According to r2SCAN meta-GGA, MgPd2Al in P4/mmm has a mean energy of a set of vacancies of 1.12 eV.